Computed values

crystal, functional, band offset VBM(film) − VBM(substrate) [eV], band offset CBM(film) − CBM(substrate) [eV]
Cmc21 Ag2GeS3(100) on F-43m AlP(110), r2SCAN+rVV10 with HSE06 band edges, 0.13, -0.52